{"formula": "Br6 Ge1 Mn2", "sg": "C2/m", "xc": "r2SCAN+rVV10", "cell volume (18 atoms) [Å³]": 495.5}
{"formula": "NbCu2Ag", "sg": "P4/mmm", "xc": "WC", "cell volume [Å³]": 57.71, "number of atoms in the cell": 4}
{"formula": "PbBi2HfO6", "sg": "R3", "xc": "PBEsol", "cell volume (hexagonal axes, Z = 3) [Å³]": 466.6}
{"formula": "TaMo3S8 (tantalum molybdenum sulfide)", "sg": "P-6m2", "xc": "GFN1-xTB (tight binding)", "cell volume [Å³]": 211.7, "number of atoms in the cell": 12}
{"formula": "TaAs (tantalum arsenide)", "sg": "Pnma", "xc": "HSE06", "cell volume [Å³]": 140.6, "number of formula units Z": 4}
{"formula": "Dy3Sc2Se7 (dysprosium scandium selenide)", "sg": "C2/m", "xc": "r2SCAN", "cell volume (Z = 2) [Å³]": 579.4}
{"formula": "N2 Se1 Zr2", "sg": "P6_3/mmc", "xc": "SevenNet-0 (machine-learned potential)", "cell volume (10 atoms) [Å³]": 156.3}
{"formula": "intermetallic SrAg3In", "sg": "Imma", "xc": "r2SCAN", "cell volume [Å³]": 485.2, "number of formula units Z": 4, "volume per atom [Å³]": 24.26}
{"formula": "tetragonal LaOF", "xc": "r2SCAN0", "cell volume [Å³]": 95.94, "number of atoms in the cell": 6}
{"formula": "Ge5 Si3 Sn2", "sg": "R3m", "xc": "PET-OMAD-S (machine-learned potential)", "cell volume (hexagonal axes) [Å³]": 719.5, "number of formula units Z": 3}
{"formula": "MgCd4Hg3S8 (magnesium cadmium mercury sulfide)", "sg": "P3m1", "xc": "r2SCAN", "cell volume [Å³]": 404.8, "number of atoms in the cell": 16}
{"formula": "SrPbBa2Ti4O12", "sg": "I4/mmm", "xc": "PBEsol", "cell volume (40 atoms) [Å³]": 488.5}